Calculated properties

PBEsol predicts that V2Au3 (I4/mmm) has a conventional cell volume of 153.2 Å³, a number of atoms in the cell of 10 and a volume per atom of 15.32 Å³.